Simulation summary

Within DFT-r2SCAN, LaMg$_3$Ga$_2$ in C2/m, monoclinic is found to have a volume per atom of 23 A^3/atom.

Within DFT-r2SCAN, V$_4$Al$_{23}$ in P6$_3$/mmc, hexagonal is found to have an rms displacement of V along c at 298 K of 0.059 angstrom, a √⟨u_⊥c²⟩ of V at 298 K of 0.061 angstrom, an rms displacement of Al along c at 298 K of 0.082 angstrom and a √⟨u_⊥c²⟩ of Al at 298 K of 0.086 angstrom.